Computed values

Compound  Space group  System  Theory  Remark  ρph(300 K) in the ab plane [μΩ cm]  c-axis electron-phonon resistivity at 300 K [μΩ cm]  λep  Electron mean free path at 300 K [nm]
Zr3Au2Ga  P4/mmm  -  r2SCAN  -  21.00  57.28  0.602  4.894
HfNi₂Si₂  I4/mmm, tetragonal  -  PBEsol  -  15.23  8.447  0.290  8.778
TaV2Ga  P4/mmm  -  r2SCAN  -  32.34  29.36  0.315  5.073
TaRh₂Ru  P4/mmm, tetragonal  on the lattice of TaRh2Ni  PBEsol  -  8.951  7.799  0.345  9.806
scandium trialuminide (ScAl₃)  R3̄m, rhombohedral  on the lattice of YAl3  PBEsol  -  25.74  25.57  0.331  8.145
TiAl3-type TaPt₃  -  -  r2SCAN  -  14.39  9.514  0.219  12.95
ScZnGa₅  P4/mmm, tetragonal  -  r2SCAN  -  21.70  24.58  0.779  5.737
LaTi₂Ge₄  I4/mmm, tetragonal  -  r2SCAN  -  49.59  78.67  0.588  4.003
SrAg₂Al  R3m, rhombohedral  on the lattice of SrAg2Zn  PBEsol  -  12.60  63.48  0.465  7.226
HfMo₃Ga₂C₂  P3m1, trigonal  -  r2SCAN  -  35.33  352.4  0.768  2.922
LuCuGe  P63mc  -  r2SCAN  doubtful  19.80  63.62  0.095  25.74
TaPtCu  P-6m2  -  r2SCAN  -  24.85  18.94  0.652  4.316
Cu3Zn  I4/mmm  -  r2SCAN  -  2.781  2.698  0.201  25.57
TaW2Mo3  P4/mmm  -  r2SCAN  -  4.764  5.369  0.236  19.44